Calculated properties

r2SCAN meta-GGA gives Ti16NiSi31 (C2) a modulus of elasticity in shear of 111 GPa and a Young modulus of 266 GPa.
r2SCAN meta-GGA gives Al5CuS8 (F-43m) a modulus of elasticity in shear of 50.6 GPa, a Young modulus of 130 GPa, a Poisson coefficient of 0.28, a density of 3.06 g cm⁻³, a bulk modulus −V(∂P/∂V) of 97.7 GPa and a universal anisotropic index of 0.99. In experiments on Cu0.5Al2.5S4 (alloy, spinel, Fd-3m), the density is 3.06 g/cm³ (X-ray density).
r2SCAN meta-GGA predicts that α-Dy2S3 has a modulus of elasticity in shear of 46.5 GPa, a Young modulus of 118 GPa, a Poisson coefficient of 0.27, a density of 6.52 g cm⁻³, a bulk modulus −V(∂P/∂V) of 85.5 GPa and a universal anisotropic index of 0.28. Experiment gives Dy2S3 (Pnma) a density of 6.55 g/cm³ (orthorhombic).
r²SCAN+U predicts that MnCr2SnO6 (R3) has a modulus of elasticity in shear of 92.8 GPa, a Young modulus of 241 GPa, a Poisson coefficient of 0.30, a density of 5.78 g cm⁻³, a bulk modulus −V(∂P/∂V) of 195 GPa and a universal anisotropic index of 0.08.
r2SCAN meta-GGA gives Fe3CoAl4 (I4/mmm) a modulus of elasticity in shear of 100 GPa and a Young modulus of 243 GPa.
r2SCAN meta-GGA gives La2Pt (Pnma) a modulus of elasticity in shear of 15.7 GPa, a Young modulus of 42.7 GPa, a Poisson coefficient of 0.36, a density of 9.04 g cm⁻³, a bulk modulus −V(∂P/∂V) of 52.3 GPa and a universal anisotropic index of 0.21.
r2SCAN meta-GGA gives Cu2NiSc8 (C2/m) a modulus of elasticity in shear of 35.8 GPa, a Young modulus of 92.5 GPa, a Poisson coefficient of 0.29, a density of 4.10 g cm⁻³, a bulk modulus −V(∂P/∂V) of 73.8 GPa and a universal anisotropic index of 0.51.
r2SCAN meta-GGA gives Mn2FeB2 (Cmmm) a modulus of elasticity in shear of 147 GPa, a Young modulus of 358 GPa, a Poisson coefficient of 0.22, a density of 6.86 g cm⁻³, a bulk modulus −V(∂P/∂V) of 211 GPa and a universal anisotropic index of 0.10.
r2SCAN meta-GGA predicts that Cu2GeSeTe2 (Cc) has a modulus of elasticity in shear of 25 GPa and a Young modulus of 66 GPa.
r2SCAN meta-GGA gives AsHoSe (Pnma) a modulus of elasticity in shear of 55.0 GPa, a Young modulus of 135 GPa, a Poisson coefficient of 0.23, a density of 8.03 g cm⁻³, a bulk modulus −V(∂P/∂V) of 82.3 GPa and a universal anisotropic index of 0.37.
r2SCAN meta-GGA predicts that CaBe2Ge2-type As2Ni2Pr has a modulus of elasticity in shear of 59.2 GPa, a Young modulus of 154 GPa, a Poisson coefficient of 0.30, a density of 8.11 g cm⁻³, a bulk modulus −V(∂P/∂V) of 127 GPa and a universal anisotropic index of 0.15.
r2SCAN meta-GGA predicts that Co3Fe2Si (P-3m1) has a modulus of elasticity in shear of 121 GPa and a Young modulus of 306 GPa.
r2SCAN meta-GGA predicts that SrAgAu2Al (I-4m2) has a modulus of elasticity in shear of 12.2 GPa, a Young modulus of 34.7 GPa, a Poisson coefficient of 0.42, a density of 9.21 g cm⁻³, a bulk modulus −V(∂P/∂V) of 73.4 GPa and a universal anisotropic index of 0.48.
r2SCAN meta-GGA gives CaH2 (Fm-3m) a modulus of elasticity in shear of 34 GPa and a Young modulus of 82 GPa.
r2SCAN meta-GGA predicts that FGdMoO4 (P2_1/c) has a modulus of elasticity in shear of 36.5 GPa, a Young modulus of 95.8 GPa, a Poisson coefficient of 0.31, a density of 5.52 g cm⁻³, a bulk modulus −V(∂P/∂V) of 85.8 GPa and a universal anisotropic index of 0.19.
r²SCAN+rVV10 predicts that P2Sr3 (I-42d) has a modulus of elasticity in shear of 24.3 GPa, a Young modulus of 59.9 GPa, a Poisson coefficient of 0.23, a density of 3.59 g cm⁻³, a bulk modulus −V(∂P/∂V) of 37.6 GPa and a universal anisotropic index of 0.35. Experimentally, P2Sr3 (phase not stated) has a density of 2.68 g/cm³.
r2SCAN meta-GGA predicts that HfMnRh2 (Fm-3m) has a modulus of elasticity in shear of 75.3 GPa, a Young modulus of 199 GPa, a Poisson coefficient of 0.32, a density of 11.7 g cm⁻³, a bulk modulus −V(∂P/∂V) of 188 GPa and a universal anisotropic index of 0.42.
r²SCAN+rVV10 predicts that C14H14Cu2I2N4 (C2/c) has a modulus of elasticity in shear of 5.6 GPa, a Young modulus of 14.9 GPa, a Poisson coefficient of 0.33, a density of 2.47 g cm⁻³, a bulk modulus −V(∂P/∂V) of 14.4 GPa and a universal anisotropic index of 2.5.
r2SCAN meta-GGA gives GeO8Sn3 (Immm) a modulus of elasticity in shear of 102 GPa, a Young modulus of 264 GPa, a Poisson coefficient of 0.29, a density of 6.77 g cm⁻³, a bulk modulus −V(∂P/∂V) of 208 GPa and a universal anisotropic index of 1.9.
r2SCAN meta-GGA predicts that AuBa2InO4 (P4/mmm) has a modulus of elasticity in shear of 21.7 GPa, a Young modulus of 60.5 GPa, a Poisson coefficient of 0.39, a density of 7.32 g cm⁻³, a bulk modulus −V(∂P/∂V) of 94.3 GPa and a universal anisotropic index of 19.
r²SCAN+U predicts that Ba2LaO6W (C2/m) has a modulus of elasticity in shear of 42.2 GPa, a Young modulus of 114 GPa, a Poisson coefficient of 0.35, a density of 7.17 g cm⁻³, a bulk modulus −V(∂P/∂V) of 130 GPa and a universal anisotropic index of 1.2.
r2SCAN meta-GGA gives Mn2MoTa3 (P4/mmm) a modulus of elasticity in shear of 97.6 GPa, a Young modulus of 258 GPa, a Poisson coefficient of 0.32, a density of 13.8 g cm⁻³, a bulk modulus −V(∂P/∂V) of 243 GPa and a universal anisotropic index of 0.46.
r2SCAN meta-GGA gives AlCrTa (Amm2) a modulus of elasticity in shear of 104 GPa, a Young modulus of 260 GPa, a Poisson coefficient of 0.25, a density of 9.76 g cm⁻³, a bulk modulus −V(∂P/∂V) of 172 GPa and a universal anisotropic index of 0.22.
r2SCAN meta-GGA predicts that Ag2FO3V (P2_1/c) has a modulus of elasticity in shear of 16.9 GPa, a Young modulus of 47.2 GPa, a Poisson coefficient of 0.40, a density of 6.09 g cm⁻³, a bulk modulus −V(∂P/∂V) of 73.7 GPa and a universal anisotropic index of 0.61.